{"formula": "CdZrI6", "sg": "P-31m", "xc": "r2SCAN+rVV10", "convex hull distance ΔE_hull [meV atom⁻¹]": 34, "E_coh per atom [eV/atom]": 2.90, "crystal density [g/cm³]": 5.08, "heat of formation with spin-orbit effects included [eV/atom]": -0.880}
{"formula": "cesium neptunium sulfide (CsNp2S5)", "sg": "Immm, #71", "xc": "r2SCAN+rVV10", "convex hull distance ΔE_hull [meV atom⁻¹]": 57, "E_coh per atom [eV/atom]": 4.90, "crystal density [g/cm³]": 6.24, "heat of formation with spin-orbit effects included [eV/atom]": -1.646}
{"formula": "yttrium indium uranium selenide (Y3In3USe8)", "sg": "R-3m, #166", "xc": "r2SCAN+rVV10", "convex hull distance ΔE_hull [meV atom⁻¹]": 58, "E_coh per atom [eV/atom]": 4.73, "crystal density [g/cm³]": 5.49, "heat of formation with spin-orbit effects included [eV/atom]": -1.484}
{"formula": "Rb3Ho2TmO6", "sg": "C2/m", "xc": "r²SCAN", "remark": "4f levels left out", "convex hull distance ΔE_hull [meV atom⁻¹]": 2, "crystal density [g/cm³]": 7.07}
{"formula": "monoclinic MnCoLa2O6", "xc": "r2SCAN+U", "convex hull distance ΔE_hull [meV atom⁻¹]": 0.0, "crystal density [g/cm³]": 6.84}
{"formula": "Cs2TeI4Br2", "sg": "I4/mmm", "xc": "r2SCAN+rVV10", "convex hull distance ΔE_hull [meV atom⁻¹]": 8, "E_coh per atom [eV/atom]": 2.47, "crystal density [g/cm³]": 4.71, "heat of formation with spin-orbit effects included [eV/atom]": -1.035}
{"formula": "rubidium thallium indium chloride (Rb2TlInCl4)", "sg": "P2/m, #10", "xc": "r2SCAN+rVV10", "convex hull distance ΔE_hull [meV atom⁻¹]": 67, "E_coh per atom [eV/atom]": 3.14, "crystal density [g/cm³]": 3.91, "heat of formation with spin-orbit effects included [eV/atom]": -1.631}
{"formula": "cesium uranium fluoride (Cs3UF7)", "sg": "Cm, #8", "xc": "r2SCAN+U", "convex hull distance ΔE_hull [meV atom⁻¹]": 14, "crystal density [g/cm³]": 4.86}